Computed values

## MnPt<sub>6</sub>Cu in Fm-3m
r²SCAN results
volume of the conventional unit cell (Z = 4): 470.4 Å³